Crystal	Space group	Method	S-wave velocity of the polycrystalline material [km s⁻¹]	Elastic Debye temperature θD [K]
TiAl (titanium aluminide)	Pmma	PBEsol	4.158	548.9